{"formula": "InY3P", "sg": "Pnma", "xc": "r2SCAN+rVV10", "Bader partial charge averaged over Y sites [e]": 1.46, "Bader partial charge averaged over In sites [e]": -2.21, "Bader partial charge averaged over P sites [e]": -2.17}
{"formula": "Au2CuMg", "sg": "P4/mmm", "xc": "r²SCAN", "Bader partial charge averaged over Mg sites [e]": 1.63, "Bader partial charge averaged over Cu sites [e]": 0.16, "Bader partial charge averaged over Au sites [e]": -0.89}
{"formula": "Sn3AgY3", "sg": "C2/m", "xc": "r²SCAN", "Bader partial charge averaged over Y sites [e]": 1.56, "Bader partial charge averaged over Ag sites [e]": -0.80, "Bader partial charge averaged over Sn sites [e]": -1.30}
{"formula": "Sr5Ge2Bi", "sg": "I4/mcm", "xc": "r²SCAN", "Bader partial charge averaged over Sr sites [e]": 1.27, "Bader partial charge averaged over Ge sites [e]": -1.93, "Bader partial charge averaged over Bi sites [e]": -2.16}
{"formula": "Pt3Mg5", "sg": "I4/mcm", "xc": "r²SCAN", "Bader partial charge averaged over Mg sites [e]": 1.57, "Bader partial charge averaged over Pt sites [e]": -2.62}
{"formula": "SnAlPt2", "sg": "P21/m", "xc": "r²SCAN", "Bader partial charge averaged over Pt sites [e]": -1.49, "Bader partial charge averaged over Al sites [e]": 2.09, "Bader partial charge averaged over Sn sites [e]": 0.89}
{"formula": "Ir3TmB2", "sg": "P6/mmm", "xc": "r²SCAN", "Bader partial charge averaged over Tm sites [e]": 1.76, "Bader partial charge averaged over Ir sites [e]": -0.62, "Bader partial charge averaged over B sites [e]": 0.06}
{"formula": "SrLa(BO3)2", "sg": "C2/c", "xc": "r²SCAN", "Bader partial charge averaged over Sr sites [e]": 1.69, "Bader partial charge averaged over La sites [e]": 2.27, "Bader partial charge averaged over B sites [e]": 2.41, "Bader partial charge averaged over O sites [e]": -1.46}
{"formula": "ScRh3B", "sg": "Pm-3m", "xc": "r²SCAN", "Bader partial charge averaged over Sc sites [e]": 1.70, "Bader partial charge averaged over Rh sites [e]": -0.56, "Bader partial charge averaged over B sites [e]": 0.00}
{"formula": "Ga6MoTi", "sg": "P4/mmm", "xc": "r²SCAN", "Bader partial charge averaged over Ti sites [e]": 1.16, "Bader partial charge averaged over Mo sites [e]": 0.11, "Bader partial charge averaged over Ga sites [e]": -0.21}
{"formula": "PaK2I8", "sg": "C2/m", "xc": "r2SCAN+rVV10", "Bader partial charge averaged over K sites [e]": 0.84, "Bader partial charge averaged over Pa sites [e]": 2.14, "Bader partial charge averaged over I sites [e]": -0.48}
{"formula": "CaZrP2O8", "sg": "Pnma", "xc": "r²SCAN", "Bader partial charge averaged over Ca sites [e]": 1.67, "Bader partial charge averaged over Zr sites [e]": 2.81, "Bader partial charge averaged over P sites [e]": 3.89, "Bader partial charge averaged over O sites [e]": -1.53}
{"formula": "Al5La4Br2", "sg": "Cmmm", "xc": "r²SCAN", "Bader partial charge averaged over La sites [e]": 1.40, "Bader partial charge averaged over Al sites [e]": -0.79, "Bader partial charge averaged over Br sites [e]": -0.82}
{"formula": "Ca2Pt4GeSi3", "sg": "P-4m2", "xc": "r²SCAN", "Bader partial charge averaged over Ca sites [e]": 1.44, "Bader partial charge averaged over Pt sites [e]": -1.49, "Bader partial charge averaged over Ge sites [e]": 0.40, "Bader partial charge averaged over Si sites [e]": 0.89}
{"formula": "TaO2Br (tantalum dioxybromide)", "sg": "Cmcm", "xc": "r2SCAN+rVV10", "Bader partial charge averaged over Ta sites [e]": 2.94, "Bader partial charge averaged over O sites [e]": -1.20, "Bader partial charge averaged over Br sites [e]": -0.53}
{"formula": "SnNbTi", "sg": "P63/mmc", "xc": "r²SCAN", "Bader partial charge averaged over Ti sites [e]": 1.04, "Bader partial charge averaged over Nb sites [e]": 0.19, "Bader partial charge averaged over Sn sites [e]": -1.22}